Simulation summary

Within PET-OMat-S (machine-learned potential), CuAu2InSb2 (P-4m2) is found to have a volume of the unit cell (Z = 1) of 141.2 Å³ and a volume per atom of 23.53 Å³.
L12 FePd3 (Pm-3m) was studied in GGA-PBE, where its volume of the unit cell (4 atoms) equals 58.78 Å³.
Within r²SCAN, CrOsO6 (P4/mbm) is found to have a volume of the unit cell (16 atoms) of 190.2 Å³.
Within r²SCAN, CdNiPt2O6 (Cmmm) is found to have a volume of the unit cell (20 atoms) of 223.4 Å³.
Mn4Ru2SiGe (P-4m2) was studied in SevenNet-l3i5 (machine-learned potential), where its volume of the unit cell equals 100.2 Å³, its number of formula units Z equals 1 and its volume per atom equals 12.53 Å³.
Ti2Ir3Al (Cmmm) was studied in r²SCAN, where its volume of the unit cell equals 348.2 Å³, its number of formula units Z equals 4 and its volume per atom equals 14.51 Å³.
Within GGA-PBEsol, Li4ClF3 (Pm-3m) is found to have a volume of the unit cell (8 atoms) of 84.04 Å³.
Bi3SbTe6 (R-3m) was studied in GFN1-xTB (tight binding), where its volume of the unit cell (hexagonal axes, Z = 6) equals 1809 Å³ and its volume per atom equals 30.15 Å³.
Within r²SCAN, KOH (Cmc21) is found to have a volume of the unit cell (12 atoms) of 163.0 Å³ and a volume per atom of 13.58 Å³.
Within PET-OMAD-S (machine-learned potential), Y2NP (R-3m) is found to have a volume of the unit cell (hexagonal axes, Z = 3) of 213.9 Å³ and a volume per atom of 17.83 Å³.
ZnTe (P6_3mc) was studied in GGA-PBEsol, where its volume of the unit cell equals 335.3 Å³ and its number of formula units Z equals 6.
Within optB88-vdW, Sc2GaAlN4 (P4/mmm) is found to have a volume of the unit cell of 83.62 Å³ and a number of formula units Z of 1.